PBEsol predicts that Nb6Mo5Rh in Immm has a volume of the unit cell (Z = 2) of 388.0 Å³. BLYP predicts that fluorite TiO2 in Fm-3m has a unit cell volume of 116.7 Å³ and a number of atoms in the cell of 12. vdW-DF2 gives α-Sb2O3 a volume of the conventional unit cell of 1598 Å³ and a number of formula units Z of 16. r2SCAN gives BaPt3Ga2 in P6/mmm a volume of the unit cell (Z = 1) of 114.8 Å³ and a volume per atom of 19.13 Å³. r2SCAN gives SrCaSc2O5 in P21/m a unit-cell volume of 466.9 Å³ and a number of formula units Z of 4. HSE06 gives CaFe2Si2N in #139 a conventional cell volume (12 atoms) of 170.8 Å³. r2SCAN predicts that Ba3Sr4Hf6V2Sb2O17 in #139 has a unit cell volume (Z = 2) of 1067 Å³ and a volume per atom of 15.69 Å³. HSE06 gives Pd5Cu3 in #12 a unit cell volume of 452.8 Å³ and a number of formula units Z of 4.